Computed values

With r²SCAN, we obtain for TaCr3Al2C2 (P3m1, trigonal) a states at Fermi level with spin-orbit coupling of 0.51 per eV per atom and a cohesive energy with spin-orbit coupling of 5.25 eV/atom.
With r²SCAN, we obtain for Mo3AlGe3Si2 (P1, triclinic) a volume of 14.4 Å³/atom.
Calculations on Hf2GaC (R3m, rhombohedral) with r²SCAN yield an electrons per atom (filled shells, C 2p) of 3.3 and a band centre from the Fermi level (filled shells, C 2p) of -3.52 eV.
Calculations on Ce3MgAlS7 (P63, hexagonal) (at T = 300 K) with r²SCAN yield a cubic forces at classical thermal displacements percent of harmonic of 18, a four phonon percent of heat carrying phonons scattering of 4 and a tunnelling percent of conductivity of 13.
With r²SCAN+rVV10, we obtain for Rb3Rh2Br9 (P63/mmc, hexagonal) a nearest neighbours (Rh–Br) of 2.45 Å and a nearest neighbours (Rb–Br) of 3.55 Å.
With r²SCAN, we obtain for Zr3NiPt2Zn2Al (Amm2, orthorhombic) a computed band gap with spin-orbit coupling of 0.00 eV.
With HSE, we obtain for SbPSe (Immm) an energy of formation of 0.27 eV/atom.
With r²SCAN+rVV10, we obtain for CsLiHfSe3 (Cmcm, orthorhombic) an energy above hull of 0.0 meV/atom, a cohesive energy of 4.44 eV/atom, a density of 5.78 g/cm³ and a formation energy with spin-orbit coupling of -1.574 eV/atom.
With r²SCAN+rVV10, we obtain for Na2TeBr6 (R-3, rhombohedral) a shear modulus of 7.6 GPa, a Young's modulus of 19.3 GPa, a Poisson ratio of 0.27, a density of 3.94 g/cm³, a hydrostatic bulk modulus of 13.3 GPa and a universal anisotropy index of 0.82.
Calculations on chalcopyrite CdSiAs2 (I-42d) (start: r²SCAN, carriers: holes) with G0W0@r²SCAN, with spin-orbit coupling where it matters, averaged at 300 K, over all directions yield a mean hole mass by G0W0 of 0.29 mₑ.
With r²SCAN, we obtain for La5Sc4In4 (I4/m, tetragonal) an energy of formation of -0.42 eV/atom.
Calculations on the (010) face of Ga2Ge2O7 (C2/m, monoclinic) (Ga termination above 2 O, from the bulk band edges) with HSE yield a surface electron affinity of 5.01 eV.
Calculations on KAgBr6 (P-1, triclinic) with r²SCAN+rVV10 yield a mean Bader charge (K) of 0.86 e, a mean Bader charge (Ag) of 0.48 e and a mean Bader charge (Br) of -0.22 e.
Calculations on K2UPuSe4 (P2/m) with r²SCAN+rVV10 yield an energy of formation of -1.74 eV/atom.
With r²SCAN with spin–orbit coupling, we obtain for ZrTi2Ni2Pd2As4 (Pm) (remark: The undoped crystal's own electrons and holes change the coefficient by 10 μV/K or more up to 10²⁰ per cm³ at 300 K, up to 10²¹ at 600 K and up to 10²¹ at 900 K, and the second set's often at heavier doping and lower temperature too. Those values, of which some even have their sign reversed, hang on the overlap, and on giving electrons and holes the same relaxation time. r2SCAN can close a real gap) a undoped conductivity over relaxation time (300 K) of 18 ×10¹⁸ per Ω m s, a undoped conductivity over relaxation time (600 K) of 22 ×10¹⁸ per Ω m s and a undoped conductivity over relaxation time (900 K) of 26 ×10¹⁸ per Ω m s.
With r²SCAN, we obtain for Zr8Al (I4/mmm, tetragonal) a field gradient Vzz (Al) of -0.62 ×10²¹ V/m², a field gradient's asymmetry (Al) of 0.00, a quadrupole coupling size (Al) of 2.20 MHz and a highest NQR line (Al) of 0.660 MHz.
With r²SCAN, we obtain for Ca2AuZn2P3 (P63/mmc, hexagonal) a shear modulus of 42 GPa and a Young's modulus of 106 GPa.
Calculations on a film of Y (0001) on LiYF4 (112) with r²SCAN+rVV10 (remark: this method failed a lab check: a work of adhesion's change between two substrates) yield a work of separation of 0.960 J/m², a work of adhesion (at most twice the metal's surface energy) of 0.957 J/m² and a contact angle of 102 degrees.
With PET-OMat-S (machine-learned potential), we obtain for Pd incorporated on the vanadium sublattice (Pd_V) in VIr3 (Pm-3m, cubic) (1/8 substitution) a substitution energy of 2.56 eV.
With r²SCAN+U, we obtain for MnTa2O6 (Pbcn, orthorhombic) an elastic constant (C44) of 82.4 GPa, an elastic constant (C55) of 83.5 GPa and an elastic constant (C66) of 66.0 GPa.
With r²SCAN with spin–orbit coupling, we obtain for CB electrons in AgAlSiSe4 (I-4, tetragonal) a Seebeck coefficient at 300 K (doping 1e+18 per cm³) of -335 μV/K, a Seebeck coefficient at 300 K (doping 1e+19 per cm³) of -158 μV/K, a Seebeck coefficient at 300 K (doping 1e+20 per cm³) of -78 μV/K and a Seebeck coefficient at 300 K (doping 1e+21 per cm³) of -44 μV/K.
Calculations on AgTeSe (I4mm, tetragonal) with r²SCAN+rVV10 yield a nearest neighbours (Te–Se) of 2.64 Å, a nearest neighbours (Ag–Se) of 2.81 Å and a nearest neighbours (Ag–Te) of 2.82 Å.
Calculations on LaCrO4(OH) (P21/c, monoclinic) with r²SCAN yield a mean electron mass of 3.70 m_e.
With DFT-LDA, we obtain for AgAuSn (F-43m, cubic) an energy of formation of -0.08 eV/atom.